Calculated properties

CdHg4SeTe4 [Imm2] by DFT (r2SCAN) → volume of the conventional unit cell 682.4 Å³, number of formula units Z 2
CaW(PO4)2 [C2/m] by r²SCAN+U → volume of the conventional unit cell 302.6 Å³, number of atoms in the cell 24
C2H4AgN3S2 [P21/c] by r²SCAN+rVV10 → volume of the conventional unit cell (Z = 4) 601.4 Å³, volume per atom 12.53 Å³
Ti3Mo3Si4 [Amm2] by DFT (PBEsol) → volume of the conventional unit cell 286.1 Å³, number of formula units Z 2
Ni3PdPt4Ga4 [Cm] by DFT (PBEsol) → volume of the conventional unit cell 326.8 Å³, number of atoms in the cell 24, volume per atom 13.62 Å³
Ag3VF8 [C222] by DFT (r2SCAN) → volume of the conventional unit cell (Z = 2) 426.0 Å³
SrTiTeO6 [P312] by DFT (r2SCAN) → volume of the conventional unit cell (9 atoms) 125.3 Å³
dhcp cobalt by DFT (PBEsol) → volume of the conventional unit cell 41.56 Å³, number of atoms in the cell 4
SrCa2CrBi3 [Cmce] by DFT (PBE) → volume of the conventional unit cell (Z = 8) 1906 Å³
Ti4PdAu [Cmmm] by HISS → volume of the conventional unit cell (12 atoms) 195.5 Å³
Cu3PS4 [Pmn21] by HSE06+D3 → volume of the conventional unit cell (Z = 2) 268.2 Å³
In2GeMoS8 [I-4m2] by DFT (PBEsol) → volume of the conventional unit cell 896.0 Å³, number of atoms in the cell 24